{"formula": "Mg2Ni4As3P", "sg": "Amm2", "xc": "PET-OMat-S (machine-learned potential)", "unit-cell volume [Å³]": 305.0, "number of formula units Z": 2}
{"formula": "In3AlP3As", "sg": "Amm2", "xc": "HISS+SOC", "unit cell volume [Å³]": 391.8, "number of formula units Z": 2}
{"formula": "Sr2IrNbO6", "sg": "P21/m", "xc": "r2SCAN", "volume of the unit cell [Å³]": 253.0, "number of formula units Z": 2, "volume per atom [Å³]": 12.65}
{"formula": "Mn8Co", "sg": "I4/mmm", "xc": "r2SCAN", "unit-cell volume [Å³]": 252.5, "number of atoms in the cell": 18}
{"formula": "KSn2Se3", "sg": "P-3m1", "xc": "r²SCAN+rVV10", "conventional cell volume (Z = 1) [Å³]": 166.8}
{"formula": "BaCaAs2", "sg": "P-6m2", "xc": "r2SCAN", "unit cell volume [Å³]": 126.2, "number of formula units Z": 1}
{"formula": "PoSe2", "sg": "C2/m", "xc": "HSE06+D3", "unit cell volume [Å³]": 162.5, "number of atoms in the cell": 6}
{"formula": "CdBe4Te5", "sg": "P-4m2", "xc": "r²SCAN+rVV10", "volume of the unit cell [Å³]": 493.8, "number of atoms in the cell": 20}
{"formula": "In2BAlSb4", "sg": "P-4m2", "xc": "vdW-DF-cx", "cell volume (8 atoms) [Å³]": 235.3}
{"formula": "CuTcI6", "sg": "C2/m", "xc": "r²SCAN+rVV10", "unit cell volume (Z = 2) [Å³]": 540.2, "volume per atom [Å³]": 33.76}
{"formula": "Ta5NbC6", "sg": "Cmmm", "xc": "MACE-MPA-0 (machine-learned potential)", "conventional cell volume [Å³]": 269.3, "number of formula units Z": 2}
{"formula": "SnSi5", "sg": "I-4m2", "xc": "PET-OMAD-S (machine-learned potential)", "cell volume V (12 atoms) [Å³]": 265.3}
{"formula": "BaLa2PdO5", "sg": "P4/mbm", "xc": "r2SCAN", "unit cell volume [Å³]": 281.7, "number of atoms in the cell": 18}
{"formula": "Ba3Cr2O8 (barium chromate(V))", "sg": "R-3m", "xc": "PBE+D3", "volume of the unit cell (hexagonal axes, Z = 3) [Å³]": 610.7}
{"formula": "Cr4ReB3", "sg": "I4/mcm", "xc": "r2SCAN", "unit cell volume (Z = 4) [Å³]": 313.9}
{"formula": "GeTiO4", "sg": "Cmmm", "xc": "BLYP", "conventional cell volume (Z = 2) [Å³]": 126.7}
{"formula": "Al8Si", "sg": "I4/mmm", "xc": "r2SCAN", "cell volume V (18 atoms) [Å³]": 281.2}
{"formula": "SnGe2O6", "sg": "P-31m", "xc": "WC", "unit cell volume [Å³]": 92.35, "number of formula units Z": 1}
{"formula": "YWN3", "sg": "R3c", "xc": "r2SCAN", "volume of the unit cell (hexagonal axes, 30 atoms) [Å³]": 366.9}
{"formula": "ScGeSbTe4", "sg": "R3m", "xc": "rev-vdW-DF2", "unit cell volume (hexagonal axes) [Å³]": 625.6, "number of formula units Z": 3, "volume per atom [Å³]": 29.79}
{"formula": "PdPt2Te3", "sg": "Cmc21", "xc": "PBE", "unit cell volume [Å³]": 537.7, "number of atoms in the cell": 24}
{"formula": "RuS2 (ruthenium(IV) sulfide)", "sg": "P42/mnm", "xc": "PBEsol", "volume of the conventional unit cell [Å³]": 101.3, "number of formula units Z": 2}
{"formula": "Hf8Co4SnSb3", "sg": "Cm", "xc": "r2SCAN", "cell volume V (32 atoms) [Å³]": 617.3, "volume per atom [Å³]": 19.29}
{"formula": "InBiO4", "sg": "P2/c", "xc": "r2SCAN", "unit cell volume [Å³]": 156.7, "number of formula units Z": 2}